Mg₄MnSe₄Te (I4̄) / GGA-PBEsol / effective mass of electrons: 0.16 m_0
InVF₄ (C2/c) / r2SCAN+U / ⟨V_Bader⟩(In): 25.8 Å³ / ⟨V_Bader⟩(V): 7.8 Å³ / ⟨V_Bader⟩(F): 13.8 Å³
Ba₂Ag₃InSn₄ (P4̄m2) / r2SCAN meta-GGA / position of the reflectivity dip: 720 nm / reflectance at the dip: 48 %
TiNbVW (F4̄3m), at a pressure of 4.5 GPa / GGA-PBEsol / volume: 15.2 Å³ per atom